Calculations on HfTa2TiO8 (space group No. 65) with HSE06 hybrid DFT (remark: another spin order may be lower) yield a total spin moment of 2.00 μB/formula unit.
Calculations on 15R-ZnS (space group No. 160) with r2SCAN+rVV10 yield a net magnetisation of 0.00 μB per formula unit.
With r2SCAN+rVV10, we obtain for Ag2Sb2MnSe6 (space group C2/m) (remark: another spin order may be lower) a total magnetic moment of 4.18 μB per formula unit.
With HSE06+D3, we obtain for BiSe (space group No. 166) a net magnetic moment of 0.00 μB per formula unit.
With r2SCAN+U+rVV10, we obtain for NaMnInBr4 (space group No. 11) a net magnetisation of 0.00 μB per formula unit.
With rev-vdW-DF2, we obtain for RhW7S16 (space group No. 38) a magnetic moment per formula unit of 0.00 μB.
Calculations on Fr2NaGdBr6 (space group No. 225) with r2SCAN+rVV10 yield a magnetic moment of 7.0 μB/formula unit.
With r2SCAN meta-GGA, we obtain for Ca3Zn3Ga2 (space group No. 63) a magnetic moment per formula unit of 0.00 μB.
With TM, we obtain for V2Mo2S4TeSe3 (space group Pm) (remark: another spin order may be lower) a magnetic moment per formula unit of 1.69 μB.
Calculations on Gd3Pd4Au2In3 (space group No. 139) with r2SCAN meta-GGA yield a total spin moment of 0.00 μB/formula unit.
With PBE0, we obtain for ilmenite-type CoTiO3 (remark: in its own antiferromagnetic order) a net magnetic moment of 0.00 μB per formula unit.
With r2SCAN+rVV10, we obtain for Zn2SbAs (space group No. 19) a total spin moment of 0.00 μB/formula unit.